{"compound": "CaScZnGa", "space_group": "F-43m", "method": "r2SCAN", "energy above the ground-state hull [meV/atom]": 85, "cohesive energy Ec [eV/atom]": 3.01, "electronic DOS g(EF) [per eV per atom]": 0.46, "bare electronic specific heat coefficient γ [mJ/(mol K²)]": 4.36, "D_calc [g/cm3]": 4.34}
{"compound": "orthorhombic nickel germanide (NiGe)", "method": "r2SCAN, harmonic, at constant volume", "r²SCAN-calculated harmonic lattice heat capacity Cv at 298 K [J/(mol K)]": 46.4}
{"compound": "MnIr", "space_group": "Pmma", "method": "PBEsol+DMFT", "remark": "not the ground state", "coefficient of the T-linear term in the electronic heat capacity [mJ/(mol K²)]": 6.296}
{"compound": "amorphous Ni56Y36Si8", "method": "r2SCAN", "remark": "a learned potential made the glass", "electronic DOS g(EF) [per eV per atom]": 0.67, "unrenormalized Sommerfeld coefficient γ [×10⁻⁴ k_B/K per atom]": 1.9}
{"compound": "SrCrNiAs2", "space_group": "I-4m2", "method": "r2SCAN", "energy above the ground-state hull [meV/atom]": 0.0, "cohesive energy Ec [eV/atom]": 3.87, "electronic DOS g(EF) [per eV per atom]": 0.24, "bare electronic specific heat coefficient γ [mJ/(mol K²)]": 2.90, "D_calc [g/cm3]": 5.89}
{"compound": "Th2Zn17-type samarium iron nitride (Sm2Fe17N3)", "experiment": "density 7.67 g/cm³", "method": "r2SCAN", "energy above the ground-state hull [meV/atom]": 98, "electronic DOS g(EF) [per eV per atom]": 0.39, "bare electronic specific heat coefficient γ [mJ/(mol K²)]": 20.2, "D_calc [g/cm3]": 7.71, "total magnetization excluding 4f moments [μB per formula unit]": 44.59}
{"compound": "V4Mo", "space_group": "R-3m", "method": "r2SCAN", "energy above the ground-state hull [meV/atom]": 6, "cohesive energy Ec [eV/atom]": 4.93, "electronic DOS g(EF) [per eV per atom]": 1.25, "bare electronic specific heat coefficient γ [mJ/(mol K²)]": 14.75, "D_calc [g/cm3]": 7.27}
{"compound": "B2 ScIr", "space_group": "Pm-3m", "method": "PBEsol", "directionally averaged linear coefficient of thermal expansion (CTE) at room temperature [ppm/°C]": 7.373, "average Grüneisen parameter at room temperature": 1.720, "Cp (300 K) [J/(mol K)]": 46.92, "entropy at 298.15 K [J/(mol K)]": 63.96}